Cu₃AsTe₄ [Pmn2₁]
functional: r²SCAN+rVV10
distance to the convex hull: 24 meV atom⁻¹
atomisation energy per atom: 3.21 eV per atom
DOS at EF: 0.39 per eV per atom
unrenormalised electronic heat capacity coefficient: 7.44 mJ/(mol K²)
crystal density: 6.19 g/cm³
ΔHf (incl. SOC): -0.029 eV per atom

Fe₅Co₆Ga [Immm]
functional: DFT (r2SCAN)
distance to the convex hull: 0.0 meV atom⁻¹
atomisation energy per atom: 4.78 eV per atom
DOS at EF: 0.18 per eV per atom
unrenormalised electronic heat capacity coefficient: 5.0 mJ/(mol K²)
crystal density: 8.47 g/cm³

YRhAl [Pnma]
functional: DFT (r2SCAN)
distance to the convex hull: 17 meV atom⁻¹
atomisation energy per atom: 5.32 eV per atom
DOS at EF: 0.47 per eV per atom
unrenormalised electronic heat capacity coefficient: 3.36 mJ/(mol K²)
crystal density: 6.36 g/cm³

Sr2Au3In5 [Cmc21]
functional: DFT (r2SCAN)
distance to the convex hull: 13 meV atom⁻¹
atomisation energy per atom: 3.18 eV per atom
DOS at EF: 0.39 per eV per atom
unrenormalised electronic heat capacity coefficient: 9.1 mJ/(mol K²)
crystal density: 9.09 g/cm³
ΔHf (incl. SOC): -0.604 eV per atom

VPt₈ [I4/mmm]
functional: DFT (r2SCAN)
distance to the convex hull: 0.0 meV atom⁻¹
atomisation energy per atom: 5.86 eV per atom
DOS at EF: 1.00 per eV per atom
unrenormalised electronic heat capacity coefficient: 21.24 mJ/(mol K²)
crystal density: 19.87 g/cm³
ΔHf (incl. SOC): -0.281 eV per atom

Hf₄FeCo [I422]
functional: DFT (r2SCAN)
distance to the convex hull: 88 meV atom⁻¹
atomisation energy per atom: 5.92 eV per atom
DOS at EF: 0.74 per eV per atom
unrenormalised electronic heat capacity coefficient: 10.44 mJ/(mol K²)
crystal density: 12.76 g/cm³
ΔHf (incl. SOC): -0.122 eV per atom

MgV₄Ir₅ [P4/mmm]
functional: DFT (r2SCAN)
distance to the convex hull: 40 meV atom⁻¹
atomisation energy per atom: 6.14 eV per atom
DOS at EF: 0.68 per eV per atom
unrenormalised electronic heat capacity coefficient: 15.9 mJ/(mol K²)
crystal density: 14.06 g/cm³
ΔHf (incl. SOC): -0.537 eV per atom

LiScPtIn [F-43m]
functional: DFT (r2SCAN)
distance to the convex hull: 0.0 meV atom⁻¹
atomisation energy per atom: 4.30 eV per atom
DOS at EF: 0.66 per eV per atom
unrenormalised electronic heat capacity coefficient: 6.20 mJ/(mol K²)
crystal density: 8.67 g/cm³
ΔHf (incl. SOC): -0.874 eV per atom

In₂Sn₄Bi [Cmmm]
functional: DFT (r2SCAN)
distance to the convex hull: 204 meV atom⁻¹
atomisation energy per atom: 2.70 eV per atom
DOS at EF: 0.53 per eV per atom
unrenormalised electronic heat capacity coefficient: 8.75 mJ/(mol K²)
crystal density: 7.61 g/cm³
ΔHf (incl. SOC): 0.181 eV per atom

Cr₃N₂ [I4/mmm]
functional: DFT (r2SCAN)
distance to the convex hull: 83 meV atom⁻¹
atomisation energy per atom: 4.61 eV per atom
DOS at EF: 0.10 per eV per atom
unrenormalised electronic heat capacity coefficient: 1.25 mJ/(mol K²)
crystal density: 6.14 g/cm³

MnPd₉Zn₂ [P4/mmm]
functional: DFT (r2SCAN)
distance to the convex hull: 36 meV atom⁻¹
atomisation energy per atom: 3.92 eV per atom
DOS at EF: 0.95 per eV per atom
unrenormalised electronic heat capacity coefficient: 26.9 mJ/(mol K²)
crystal density: 10.82 g/cm³

LaIrC₂ [Amm2]
functional: DFT (r2SCAN)
distance to the convex hull: 46 meV atom⁻¹
atomisation energy per atom: 6.96 eV per atom
DOS at EF: 0.17 per eV per atom
unrenormalised electronic heat capacity coefficient: 1.56 mJ/(mol K²)
crystal density: 9.70 g/cm³
ΔHf (incl. SOC): -0.379 eV per atom